* TiAl3-type Pd3In, +0.75% uniaxial strain along [110]: PET-OMat-S (machine-learned potential) wavenumber of the lowest-lying optical phonon at the Brillouin zone centre (negative if imaginary) 122.1 cm^-1
* tetragonal In4GeSb2Te [#121]: HSE06 calculated direct gap Eg^dir 0.39 eV, calculated fundamental gap including spin–orbit effects 0.16 eV, calculated min. direct gap (incl. SOC) 0.16 eV